r2SCAN+rVV10 gives R3c BiAlO3(11-20) on Fd-3m Si(110) a closest atomic contact across the interface of 1.67 Å. r2SCAN+rVV10 predicts that PtIn2(111) deposited on thallium antimony telluride (0001) has a closest atomic contact across the interface of 2.82 Å and an interfacial dipole shift of 0.76 eV.